Simulation summary

Nb4ZnC2 [P63/mmc]
functional: r²SCAN
unit cell volume: 201.3 Å³
number of atoms in the cell: 14

Heusler Ru2MnGa [Fm-3m, cubic]
functional: r²SCAN
conventional cell volume (Z = 4): 211.5 Å³